DFT results

tetragonal AgCd₂AlO₄ [I4̄2m, tetragonal], lithium atom occupying a cadmium lattice site (Li_Cd) by r²SCAN with HSE06 band edges (remark: further charges may be stable) -> ZPL position for electron capture by a center of charge 0 0.50 eV, lattice reorganization energy λ (e⁻ capture, initial q = 0) 0.60 eV, mean phonon energy ħω for electron capture at q = 0 50 meV, lower-bound Huang-Rhys factor for capture of an electron by the defect with charge 0 11.9, classical activation energy for non-radiative electron capture by a centre of charge 0 0.00 eV
Y2TiPt3Ge4 [P-4m2] by r²SCAN -> nearest-neighbour Pt–Ge distance 2.46 angstrom, nearest-neighbour Ti–Ge distance 2.58 angstrom, nearest-neighbour Y–Ge distance 3.16 angstrom
Rb3PtO2 [Pnnm] by r²SCAN+rVV10 -> electron m* (∥ a) 12 m0, electron effective mass along c 19 m0
(0001)-oriented hexagonal Co₃Ir surface [P6₃/mmc, hexagonal] by r²SCAN -> WF 5.1 eV